r²SCAN predicts that the gold tin sulfide AuSn<sub>2</sub>S (R-3m) has a mean Bader charge (Au) of -0.87 e, a mean Bader charge (Sn) of 0.92 e and a mean Bader charge (S) of -0.98 e.
r²SCAN predicts that intermetallic BaPd (P6<sub>3</sub>/mmc) has an interband ε2 (3 eV) of 8.3 and an interband ε2 (5 eV) of 3.4.
r2SCAN+rVV10 predicts that Cs<sub>2</sub>PaBr<sub>2</sub>Cl<sub>4</sub> (C2/m) has an elastic constant (C11) of 31.0 GPa, an elastic constant (C12) of 10.7 GPa, an elastic constant (C13) of 10.6 GPa, an elastic constant (C22) of 34.2 GPa, an elastic constant (C23) of 9.3 GPa and an elastic constant (C33) of 27.5 GPa.
r²SCAN predicts that intermetallic W<sub>2</sub>Ru<sub>5</sub>Pt (Amm2) (remark: doubtful: the average over energy may be far from the value at the Fermi level itself, and can even change the other way) has a density of states within about 0.2 eV of the Fermi level of 0.617 states/eV per atom.
a dielectric-dependent hybrid + spin-orbit coupling predicts that the interface of β-Al<sub>0.5</sub>Ga<sub>1.5</sub>O<sub>3</sub> with β-Al<sub>1.25</sub>Ga<sub>0.75</sub>O<sub>3</sub>, coherently strained to (010)-oriented β-Al<sub>0.25</sub>Ga<sub>1.75</sub>O<sub>3</sub> has an electron barrier from the first layer into the second of 0.810 eV, a calculated first layer's gap of 5.513 eV and a calculated second layer's gap of 6.448 eV.
r2SCAN+U gives CoGeRuO<sub>6</sub> (P-31c) a site moments (Co) of 2.66 μB and a site moments (Ru) of -1.19 μB.
r²SCAN predicts that Ti2GaP (R-3m) (remark: without LO-TO splitting) has a top optical phonon of 425 cm-1.
PBEsol+D3 predicts that C<sub>2</sub>H<sub>6</sub>S<sub>2</sub> (P2<sub>1</sub>2<sub>1</sub>2<sub>1</sub>) (+3% shear strain between [100] and [010]) has a calculated smallest direct gap of 4.081 eV.
r2SCAN+D3(BJ) gives 4Hb-TaS<sub>2</sub> (P6<sub>3</sub>/mmc) (-0.75% biaxial strain in the (11-20) plane) a lattice constant c of 23.59 Å, a density of 7.173 g/cm³, a mean distance to the nearest neighbour of 2.458 Å, a shortest distance from S to its first shell of neighbours of 2.454 Å, a longest distance from S to its first shell of neighbours of 2.468 Å and a strain normal to the (11-20) plane of 0.254 %. As measured, unstrained TaS2 (4Hb, P63/mmc) has a = 3.332, c = 23.62 Å. As measured, unstrained TaS2 (hexagonal) has a density of 6.86 g/cm³ (298 K).
r²SCAN predicts that the yttrium rhodium copper boride Y<sub>2</sub>Rh<sub>4</sub>Cu<sub>2</sub>B (I4/mmm) has a shear modulus of 61.3 GPa, a Young's modulus of 163 GPa, a Poisson ratio of 0.33, a density of 9.07 g/cm³, a hydrostatic bulk modulus of 161 GPa and a universal anisotropy index of 0.30.
r2SCAN with HSE06's shift predicts that As<sub>21</sub>Se<sub>79</sub> glass (remark: a learned potential made the glass) has a refractive index at 1550 nm of 2.708.
r²SCAN gives AlPO<sub>4</sub> (P2<sub>1</sub>) an elastic constant (C46) of 2.2 GPa.
r2SCAN+rVV10 predicts that GdSbTe<sub>3</sub> (Pnma) has a volume of 32.3 Å³/atom.
r2SCAN with HSE06 band edges predicts that a vacancy on the Ba sublattice in barium yttrium tantalum oxide Ba<sub>2</sub>YTaO<sub>6</sub> (Fm-3m) (remark: further charges may be stable; The perfect crystal gains by a distortion that a defect or a carrier set off in another calculation, so it is probably unstable at 0 K, and these numbers are for the undistorted form) has a zero phonon line (electron capture at charge -1) of 4.14 eV, a relaxation energy (electron capture at charge -1) of 1.26 eV, a mean phonon energy (electron capture at charge -1) of 52 meV, a lower bound on the Huang Rhys factor (electron capture at charge -1) of 24.2, a classical barrier to nonradiative capture (electron capture at charge -1) of 1.65 eV and an emission peak if radiative (electron capture at charge -1) of 2.88 eV.
r2SCAN+D3(BJ) predicts that ScHI<sub>2</sub> (R3m) (remark: without LO-TO splitting) has a top optical phonon of 901 cm-1.
GGA-PBEsol predicts that CuPb<sub>4</sub>S<sub>2</sub>Te<sub>3</sub> (I4mm) has an energy of formation of -0.23 eV/atom.
r2SCAN+rVV10 predicts that a (001)-oriented Ag<sub>3</sub>SbSe<sub>2</sub>S<sub>2</sub> surface (C2) (top layer half a layer of Ag, then Se) has an outer atoms move out from slab middle (Ag) of -1.04 Å.
HSE06+D3 predicts that zinc-blende InP (F-43m) has a calculated band gap of 1.59 eV. Experiment gives InP (F-43m) a band gap of 1.35 eV (sphalerite, at Γ).
r2SCAN + spin-orbit coupling gives holes in BiMgO3 (R3) (remark: The undoped crystal's own electrons and holes change the coefficient by 10 μV/K or more up to 10¹⁸ per cm³ at 900 K, and the second set's often at heavier doping and lower temperature too. Those values hang on the gap, and on giving electrons and holes the same relaxation time. r2SCAN usually makes a gap too narrow. HSE06 gives these bands a gap of 1.97 eV) a Seebeck coefficient at 600 K (doping 1e+18 per cm³) of 757 μV/K, a Seebeck coefficient at 600 K (doping 1e+19 per cm³) of 558 μV/K, a Seebeck coefficient at 600 K (doping 1e+20 per cm³) of 360 μV/K and a Seebeck coefficient at 600 K (doping 1e+21 per cm³) of 164 μV/K.
r²SCAN predicts that the cerium hafnium iron hydride CeHfFe<sub>2</sub>H<sub>6</sub> (R-3m) has a net moment of 0.00 μB/atom.
HSE predicts that a (100)-oriented YAsP<sub>4</sub> surface (P2<sub>1</sub>/m) (top layer Y, then As, from the bulk band edges) has a surface ionization energy of 5.32 eV.
r2SCAN+U gives triclinic NaTiSi<sub>2</sub>O<sub>6</sub> (at 600 K) a lattice thermal conductivity (a) of 4.7 W/(m K), a lattice thermal conductivity (b) of 2.8 W/(m K) and a lattice thermal conductivity (c) of 2.8 W/(m K).
HSE predicts that intermetallic TaNiPd (Pmmn) has a calculated band gap of 0.00 eV.
r²SCAN gives the (01-1) surface of Pr2Mn3Sb4S12 (P-1) (ending in S over Sb, from the bulk band edges) (remark: 4f levels left out) a surface ionization energy of 5.18 eV.